First-principles data

Cl4I2Rb2Tc (I4/mmm) | r2SCAN+rVV10 | theoretical band gap: 1.8 eV
I5In4Na (R-3m), (0001) in-plane biaxial strain of +2.4% | r2SCAN+rVV10 | theoretical band gap: 1.5 eV
Br2I3InK4 (C2/m), uniaxial strain ε = +2% along [010] | DFT-HSE06 | theoretical band gap: 3.4 eV
Fe4TaY (F-43m) | DFT-HSE06 | theoretical band gap: 0.0 eV